Q: What does PBE0 give for a substitutional lanthanum impurity at the zirconium site next to a substitutional magnesium impurity at the hafnium site in ordered Hf<sub>0.5</sub>Zr<sub>0.5</sub>O<sub>2</sub> (space group Pc) (an ordered alloy)?
A: The E<sub>b</sub> for (La<sub>Zr</sub>–Mg<sub>Hf</sub>)[3-] formed from La<sub>Zr</sub>[-] + Mg<sub>Hf</sub>[2-] (positive means attraction) is -0.19 eV.

Q: What does r²SCAN give for a substitutional calcium impurity at the hafnium site next to a substitutional strontium impurity at the hafnium site in m-HfO<sub>2</sub> (remark: the host may rearrange around Ca_Hf–Sr_Hf(-2); the host may rearrange around Ca_Hf(0))?
A: The E<sub>b</sub> for (Ca<sub>Hf</sub>–Sr<sub>Hf</sub>)[2-] formed from Ca<sub>Hf</sub>[0] + Sr<sub>Hf</sub>[2-] (positive means attraction) is 1.18 eV.

Q: What does PBE0 give for a substitutional lithium impurity at the zinc site next to fluorine at an interstitial site in ZnGaInO<sub>4</sub> (space group P2/m) (an ordered alloy) (remark: Li_Zn–F_i can rearrange into a lower defect; F_i can rearrange into a lower defect)?
A: The E<sub>b</sub> for (Li<sub>Zn</sub>–F<sub>i</sub>)[-] formed from Li<sub>Zn</sub>[-] + F<sub>i</sub>[0] (positive means attraction) is 0.29 eV and the E<sub>b</sub> for (Li<sub>Zn</sub>–F<sub>i</sub>)[2-] formed from Li<sub>Zn</sub>[-] + F<sub>i</sub>[-] (positive means attraction) is -0.29 eV.

Task: estimate the r²SCAN result for a substitutional carbon impurity at the oxygen site next to a substitutional sulfur impurity at the oxygen site in quartz (SiO<sub>2</sub>) (space group P3<sub>2</sub>21) (remark: C_O–S_O(+3) may not be converged).
Answer: E<sub>b</sub> for (C<sub>O</sub>–S<sub>O</sub>)[3+] formed from C<sub>O</sub>[2+] + S<sub>O</sub>[+] (positive means attraction) 0.86 eV